orthorhombic Ta6Mn5Co intermetallic in Immm was studied in r2SCAN (remark: metallic, and in good metals electrons carry most of the heat), where its ratio of bulk modulus to shear modulus equals 2.06, its longitudinal wave speed cL equals 5.42 km/s, its transverse wave speed cT equals 2.94 km/s, its average speed of sound equals 3.28 km/s, its θ_Debye equals 404 K and its minimum lattice thermal conductivity κ_min equals 1.1 W/m-K.